Calculated properties

The (100) face of CF-type CaAl2O4 was studied in r²SCAN+rVV10, where its surface energy σ equals 1.69 J m-2.